{"formula": "Au₅PdSn₆", "sg": "No. 164", "xc": "DFT (PBE)", "unit cell volume [Å³]": 277.8, "number of formula units Z": 1}